Formula; Symmetry; Theory; Result
InAl₄Te₇; Pmn2₁; r2SCAN+rVV10; "bulk over shear modulus 1.58; longitudinal sound speed 2.82 km/s; transverse sound speed 1.65 km/s; mean sound speed 1.83 km/s; Debye temperature 168 K; minimum lattice thermal conductivity 0.32 W/(m K)"
Pt₃Zn₂; P4/mmm; r2SCAN meta-GGA; formation energy -0.5 eV/atom